Computed values

| crystal | space group | system | functional | remark | highest Γ-point phonon frequency [cm⁻¹] |
|---|---|---|---|---|---|
| cubic LiTaRuGe | F-43m | - | PET-MAD-S 1.6+D3(BJ) (machine-learned potential) | without LO-TO splitting | 430 |
| orthorhombic Cr3C | Immm | - | MACE-MPA-0 (machine-learned potential) | without LO-TO splitting | 589 |
| perovskite YRuO3 | - | +2.4% biaxial strain in the (010) plane | PBEsol | without LO-TO splitting | 610 |
| orthorhombic MgTe2 (magnesium ditelluride) | Pnnm | - | r²SCAN | without LO-TO splitting | 223 |
| CrO(PO4) | Pnma | - | r2SCAN+U | without LO-TO splitting | 1159 |
| tetragonal Sr2Fe2OSe2F2 | I4/mmm | - | r²SCAN | without LO-TO splitting | 416 |
| rhombohedral LaCu2Ga | R-3m | - | PBEsol | without LO-TO splitting | 226 |
| B7P2Bi3Sb2 | R3m | - | PBEsol | without LO-TO splitting | 745 |